Simulation summary

r2SCAN+U run on orthorhombic BaCrF5 [P2_12_12_1], temp. 600 K finished: lattice thermal conductivity κL in the a direction = 0.87 W/(m K), b-direction phonon thermal conductivity kph = 0.85 W/(m K), lattice thermal conductivity along the c axis = 0.97 W/(m K)
r2SCAN+rVV10 run on monoclinic Ba2PtAs2 [C2/m] finished: unscreened plasma energy of the conduction electrons = 2.21 eV, lowest principal unscreened plasma frequency = 0.86 eV, lowest volume plasmon energy Ep = 11.61 eV, absorptance averaged over the solar spectrum in the opaque limit = 60 %, visible light transmission (VLT) through a 10 nm film = 40 %, bandwidth of hyperbolic dispersion = 0.26 eV
r2SCAN run on tetragonal LaPd4In8 [I4/mmm] finished: bandwidth of hyperbolic dispersion = 0.00 eV, ⟨ε2^inter⟩ (800–2500 nm) = 39
r2SCAN run on orthorhombic CdBeO2 [Pna2_1] finished: square root of the per-axis mean-square displacement (MSD) of Cd at 0 K = 0.039 Å, square root of the per-axis mean-square displacement (MSD) of Be at 0 K = 0.059 Å, square root of the per-axis mean-square displacement (MSD) of O at 0 K = 0.053 Å